formula & symmetry & case & method & remark & result \\
\hline
monoclinic Pd$_{2}$SnTe & No. 14 & - & DFT (r2SCAN) & - & unscreened plasma frequency 3.28 eV; r.m.s. Fermi speed 5.10 ×10⁵ m/s; ρ$_{0}$ × λ 25.8 ×10⁻¹⁶ Ω m²; minimum plasma frequency 2.60 eV; maximum plasma energy ħω_p 3.88 eV; ρλ product along the best axis 19.1 ×10⁻¹⁶ Ω m² \\
AuCu3-type YSn3 & Pm-3m & (100) surface, ending in YSn over 2 Sn and, on the other side, ending in 2 Sn over YSn & DFT (r2SCAN) & - & mean surface energy γ 0.59 J/m2; mean tensile surface stress τ (in-plane average) 1.9 N/m \\
monoclinic FrBrCl & No. 12 & pressure: 4 GPa & hybrid DFT (HSE06) & - & calculated bandgap 3.17 eV \\
cubic NbGe & No. 198 & - & DFT (r2SCAN) & - & ⟨V$_{Bader}$⟩(Nb) 15.4 Å3; ⟨V$_{Bader}$⟩(Ge) 18.5 Å3 \\
Nb2Mn3Ni & P63/mmc & - & DFT (r2SCAN) & - & 11 component of the elastic stiffness tensor in Voigt notation 239 GPa; 12 component of the elastic stiffness tensor in Voigt notation 41.0 GPa; 13 component of the elastic stiffness tensor in Voigt notation 91.2 GPa; 33 component of the elastic stiffness tensor in Voigt notation 309 GPa; 44 component of the elastic stiffness tensor in Voigt notation 91.6 GPa \\
K2PtBr4 (potassium tetrabromoplatinate(II)) & No. 123 & in the unit cell of K2PtCl4 & HSE06@PBE & - & calculated bandgap 2.52 eV \\
tetragonal TbNiSb$_{2}$ & No. 129 & - & DFT (r2SCAN) & - & unscreened intraband plasma energy 4.21 eV; smallest principal Drude plasma energy ħω_p 2.53 eV; first (lowest) plasmon energy 16.19 eV; plasmonic figure of merit −ε′/ε″ at 633 nm 0.18; solar absorptance of an opaque sample 40 %; light transmittance τ$_{v}$ of a 10 nm layer 36 % \\
hexagonal LiScMo$_{3}$O$_{8}$ & No. 186 & (11$\bar{2}$2) slab & r²SCAN+U & may be polar & surface energy γ 1.65 J/m2 \\
monoclinic CsSb$_{2}$F$_{7}$ & No. 15 & - & DFT (r2SCAN) & - & unsigned quadrupole coupling constant (QCC) of Sb 462 MHz; position of the highest-frequency peak in the antimony NQR spectrum 138 MHz \\
CaYAgSe2S & Cmcm & - & DFT (r2SCAN) & - & 11 component of the elastic stiffness tensor in Voigt notation 113 GPa; 12 component of the elastic stiffness tensor in Voigt notation 33.5 GPa; 13 component of the elastic stiffness tensor in Voigt notation 34.9 GPa; 22 component of the elastic stiffness tensor in Voigt notation 94.4 GPa; 23 component of the elastic stiffness tensor in Voigt notation 33.4 GPa; 33 component of the elastic stiffness tensor in Voigt notation 87.8 GPa \\
tetragonal Na$_{2}$BeGeTe$_{4}$ & No. 82 & - & r²SCAN+rVV10 & - & volume per atom 30.4 Å³ per atom \\
skutterudite Rh$_{2}$Ge$_{3}$S$_{3}$ & - & (0001) slab & DFT (r2SCAN) & - & surface energy γ 1.01 J/m2 \\
ScZr4Te8 & R-3m & - & DFT (r2SCAN) & - & volumetric mass density 6.11 g cm⁻³; E$_{compound}$ − E$_{competing}$ phases 24 meV/atom; cohesive energy 4.58 eV atom⁻¹; density of states at the Fermi level 0.48 per eV per atom \\
orthorhombic BeSiO$_{3}$ & No. 21 & - & DFT (r2SCAN) & - & bulk modulus B 137 GPa \\
hexagonal ScCrC$_{2}$ & No. 194 & (10$\bar{1}$3) slab & DFT (r2SCAN) & - & surface energy γ 2.24 J/m2 \\
hexagonal ZrTa$_{2}$B$_{6}$ & No. 191 & - & DFT (r2SCAN) & - & volume per atom 9.5 Å³ per atom \\
LiCuO & I4/mmm & Li vacancy & r²SCAN with HSE06 band edges & - & (0/-) level relative to the valence band maximum 0.21 eV; (0/-) level's depth below the conduction band minimum 2.08 eV \\
MgCrV(PO4)2F2 & P-1 & - & r²SCAN+U & - & convex hull distance ΔE$_{hull}$ 39 meV/atom; volumetric mass density 3.39 g cm⁻³ \\
rhombohedral CuPt$_{3}$O$_{8}$ & No. 166 & - & r²SCAN+rVV10 & - & mean onsite force constant of the copper atoms 226 N/m; mean onsite force constant of the platinum atoms 702 N/m; mean onsite force constant of the oxygen atoms 248 N/m \\
tetragonal SmSF & No. 129 & positive charge carriers (holes) & hybrid DFT (HSE06) & - & Seebeck coefficient S at T = 600 K and doping concentration 1e+18 cm⁻³ 651 uV/K; Seebeck coefficient S at T = 600 K and doping concentration 1e+19 cm⁻³ 453 uV/K; Seebeck coefficient S at T = 600 K and doping concentration 1e+20 cm⁻³ 258 uV/K; Seebeck coefficient S at T = 600 K and doping concentration 1e+21 cm⁻³ 93 uV/K \\
Y2Te3 & R-3m & F on Te's site, site 6c at 0 0 0.22, in the growth that favours it most & r²SCAN+rVV10 with HSE06 band edges & further charges may be stable & defect formation energy of the +1 charge state for E$_{F}$ at the valence band edge 0.45 eV; defect formation energy of the 0 charge state for E$_{F}$ at the valence band edge 1.93 eV \\
P6/mmm TaB2(10-12) on P42/mnm MgF2(110) & - & - & r²SCAN+rVV10 with HSE06 band edges & this method failed a lab check: a barrier's change between two metals on one substrate & electron injection barrier 3.11 eV; hole injection barrier 6.52 eV \\
tetragonal Ir$_{5}$Pt & No. 123 & - & DFT (r2SCAN) & - & net magnetic moment μ 0.00 Bohr magnetons per atom \\
hexagonal CaCu$_{2}$Al & No. 194 & (10$\bar{1}$0) slab, 7.3 Å slab & r²SCAN+D3(BJ)-ATM & - & electron work function 3.13 eV \\